Calculated properties

TaW3Mo4 (space group Immm) by r2SCAN → unit cell volume 256.1 Å³, number of formula units Z 2
tetragonal FeGe$_2$ (space group I4/mcm) by PBEsol → volume of the conventional unit cell (Z = 4) 164.9 Å³, volume per atom 13.74 Å³
Sc9GaAl2 (space group P4/mmm) by r2SCAN → unit cell volume (12 atoms) 259.8 Å³, volume per atom 21.65 Å³
Cd2Hg3SeTe4 (space group Imm2) by PBEsol → volume of the conventional unit cell 665.7 Å³, number of atoms in the cell 20
rhombohedral ordered InTe$_{0.5}$Se$_{0.5}$ (space group R3m) by r2SCAN+rVV10 → volume of the unit cell (hexagonal axes, 12 atoms) 391.0 Å³, volume per atom 32.58 Å³
tetragonal IrCoSi$_4$ (space group P4/mmm) by PBE → conventional cell volume 84.93 Å³, number of atoms in the cell 6
cubic ScTaTcCo (space group F$\bar{4}$3m) by r2SCAN → cell volume V 247.2 Å³, number of atoms in the cell 16
tetragonal MoO$_3$ (space group P4/ncc) by PBEsol → conventional cell volume 215.4 Å³, number of formula units Z 4, volume per atom 13.46 Å³
orthorhombic ordered Mg$_{0.4}$Zn$_{0.6}$Se$_{0.2}$S$_{0.2}$Te$_{0.6}$ (space group C222$_1$) by PBEsol → conventional cell volume (40 atoms) 1067 Å³, volume per atom 26.67 Å³
orthorhombic TiCuGaAl (space group Pmmm) by PBEsol → volume of the unit cell (4 atoms) 56.45 Å³
CuAu-ordered InGaP2 (space group P-4m2) by LDA → unit cell volume 88.81 Å³, number of formula units Z 1
tetragonal W$_3$Ru$_2$Ni (space group P4/mmm) by LDA → volume of the conventional unit cell 82.36 Å³, number of formula units Z 1, volume per atom 13.73 Å³